DFT results

When thortveitite-type chromium(II) diphosphate is calculated with r²SCAN (remark: not the ground state), the calculated band-gap energy is 1.51 eV. When Y2MnGaC (P4/mmm) is calculated with r²SCAN, the principal EFG component Vzz at the Y site is -17.0 ×10²¹ V/m², the EFG asymmetry parameter η at the Y site is 0.19, the principal EFG component Vzz at the Mn site is -16.7 ×10²¹ V/m², the EFG asymmetry parameter η at the Mn site is 0.00, the magnitude of the Mn quadrupole coupling constant is 133 MHz and the max. NQR freq. (Mn) is 40.0 MHz. We ran r²SCAN on MoPd6Sn (P4/mmm) and found that its total DOS at the Fermi energy calculated with SOC is 0.56 per eV per atom. We ran r2SCAN+rVV10 with HSE06 band edges on a film of Au(111) (Fm-3m) on CaMoO4(112) (I41/a) (remark: this method failed a lab check: a barrier's change between two metals on one substrate) and found that its ΦBn is 1.35 eV and its ΦBp is 3.47 eV. When a neutral O vacancy in SrPbGeO4 (P212121) is calculated with HSE06, the net magnetic moment of the vacancy supercell relative to the pristine supercell is 0.00 μ_B. We ran HISS on Fe (iron) (Fm-3m) (remark: doubtful) and found that its electronic density of states near the Fermi level (within about 0.4 eV) is 0.441 states/eV per atom. When MnSb4Se7 (C2/m) is calculated with r2SCAN+rVV10, the magnetic moment per atom is 0.00 μB per atom. When LaAs2P (Pm) is calculated with r2SCAN + SOC (remark: The undoped crystal's own electrons and holes change the coefficient by 10 μV/K or more up to 10¹⁹ per cm³ at 300 K, up to 10²⁰ at 600 K and up to 10²¹ at 900 K, and the second set's often at heavier doping and lower temperature too. Those values, of which some even have their sign reversed, hang on the overlap, and on giving electrons and holes the same relaxation time. r2SCAN can close a real gap. HSE06 gives these bands no gap), the ratio of electrical conductivity to relaxation time along the highest-conductivity axis at 300 K without doping is 4.9 ×10¹⁸ per Ω m s, the ratio of electrical conductivity to relaxation time along the highest-conductivity axis at 600 K without doping is 13 ×10¹⁸ per Ω m s, the ratio of electrical conductivity to relaxation time along the highest-conductivity axis at 900 K without doping is 26 ×10¹⁸ per Ω m s, the σ2/τ (undoped, 300 K) is 2.8 ×10¹⁸ per Ω m s, the σ2/τ (undoped, 600 K) is 8.5 ×10¹⁸ per Ω m s and the σ2/τ (undoped, 900 K) is 15 ×10¹⁸ per Ω m s. When CCo2La2Sn2 (C2/m) is calculated with r²SCAN, the number of 5s electrons per tin atom in filled states is 1.4, the DOS-weighted average of E − EF over occupied Sn 5s states is -7.56 eV, the number of 5p electrons per tin atom in filled states is 2.8, the DOS-weighted average of E − EF over occupied Sn 5p states is -2.47 eV, the number of 2p electrons per carbon atom in filled states is 3.1 and the DOS-weighted average of E − EF over occupied C 2p states is -3.98 eV. When a Cs-site vacancy in CsO8P2Sb (P-3) (growth conditions most conducive to defect formation) is calculated with r2SCAN with HSE06 band edges (remark: further charges may be stable), the defect formation energy with EF halfway between the VBM and CBM is 0.75 eV. We ran r2SCAN+rVV10 on C9H6Br2Cl2N4O2 (P-1) and found that its number of 2p electrons per carbon atom in filled states is 2.2, its band center ε_2p − E_VBM of occupied C states is -6.33 eV, its number of 1s electrons per hydrogen atom in filled states is 0.5, its band center ε_1s − E_VBM of occupied H states is -7.96 eV, its number of 2p electrons per oxygen atom in filled states is 4.5 and its band center ε_2p − E_VBM of occupied O states is -4.81 eV. We ran HSE06 on FInS4Sb2(0 0 1) (C2/m) (SbS-terminated, with S beneath, from the bulk band edges) and found that its conduction band minimum below the vacuum level is 3.68 eV.